Task: estimate the MACE-MPA-0 (machine-learned potential) result for Y2AsO2 (I4/mmm).
Answer: unit cell volume (10 atoms) 183.7 Å³

Task: estimate the DFT (PBEsol) result for beta-Sn (I41/amd).
Answer: unit cell volume (4 atoms) 107.5 Å³ and volume per atom 26.87 Å³

Task: estimate the r2SCAN meta-GGA result for Mg2CuZn2 (No. 59).
Answer: unit cell volume 160.5 Å³, number of atoms in the cell 10 and volume per atom 16.05 Å³

Q: What does r2SCAN meta-GGA give for CaRh2O6 (No. 162)?
A: The unit cell volume is 114.2 Å³ and the number of formula units Z is 1.

Task: estimate the r2SCAN meta-GGA result for ZrTa3C4 (I4/mmm).
Answer: unit cell volume 184.2 Å³, number of atoms in the cell 16 and volume per atom 11.51 Å³

Q: What does DFT (PBE) give for barium disulfide (No. 63)?
A: The unit cell volume (Z = 4) is 397.4 Å³.

Q: What does DFT (PBE) give for BaSrTi2O6 (Fm-3m)?
A: The unit cell volume (40 atoms) is 504.0 Å³ and the volume per atom is 12.60 Å³.

Task: estimate the DFT (PBE) result for titanium orthosilicate (No. 150).
Answer: unit cell volume (Z = 2) 231.7 Å³ and volume per atom 19.31 Å³

Task: estimate the r2SCAN meta-GGA result for TaNbN2 (No. 25).
Answer: unit cell volume 43.27 Å³ and number of formula units Z 1

Task: estimate the DFT (PBE) result for KNaIn7 (P3m1).
Answer: unit cell volume (9 atoms) 271.6 Å³ and volume per atom 30.17 Å³

Task: estimate the DFT (PBE) result for YSc2AlN4 (No. 123).
Answer: unit cell volume (Z = 1) 94.68 Å³

Q: What does r2SCAN meta-GGA give for MgCd3S2Se2 (No. 8)?
A: The unit cell volume is 422.8 Å³ and the number of formula units Z is 2.